NbMoMn4 [F-43m] by r2SCAN meta-GGA -> magnetic moment 0.0 μB per atom
BiCoPaO5 [C2/c] by r²SCAN+U -> magnetic moment 0.0 μB per atom
Mo$_{3}$FePtN [P2$_{1}$3, #198] by r2SCAN meta-GGA -> magnetic moment 0.5 μB per atom
W4Si [I4/m] by r2SCAN meta-GGA -> magnetic moment 0.0 μB per atom
SmCoGa [P4/nmm, #129] by PBEsol+SOC -> magnetic moment 2.0 μB per atom
LaO [P-3m1, #164] by r²SCAN+rVV10 -> magnetic moment 0.0 μB per atom
Ru$_{3}$IrO$_{8}$ [Immm, #71] by r2SCAN meta-GGA -> magnetic moment 0.0 μB per atom
PbCu$_{2}$CdTe$_{3}$Se [Cm, #8] by r²SCAN+rVV10 -> magnetic moment 0.0 μB per atom
Y$_{3}$Sc$_{2}$Mg$_{2}$ [Cmmm, #65] by r2SCAN meta-GGA -> magnetic moment 0.0 μB per atom
SrZrP$_{2}$ [R-3m, #166] by r2SCAN meta-GGA -> magnetic moment 0.0 μB per atom
InPS4 [I-4] by r2SCAN meta-GGA -> magnetic moment 0.0 μB per atom
Pt$_{4}$Ni$_{3}$ [R3, #146], spins ferromagnetic by HSE06 hybrid DFT -> magnetic moment 0.7 μB per atom